Calculations on Mn2OTe (P3m1) with RPBE (remark: another spin order may be lower) yield a net magnetic moment per formula unit of 8.80 μB.
With r²SCAN, we obtain for hexagonal CaEu (P-6m2) (remark: another spin order may be lower) a net magnetic moment per formula unit of 8.24 μB.